Computed values

PBEsol run on monoclinic BaCaPdO4 (P2/m, No. 10) (remark: doubtful) finished: static dielectric constant = 13.6
r2SCAN run on triclinic TlAsClF3 (P-1, No. 2) finished: volume = 21.1 Å³ per atom
HISS run on TiOs2Si (Fm-3m) finished: volume = 13.2 Å³ per atom
r2SCAN run on orthorhombic calcium diazide (Fddd, No. 70) finished: shear modulus = 26 GPa, Young's modulus = 67 GPa